DFT results

r²SCAN+rVV10 run on Ba₃Sb₂S₇ [C2/c, No. 15] finished: net magnetic moment = 0.00 μB per formula unit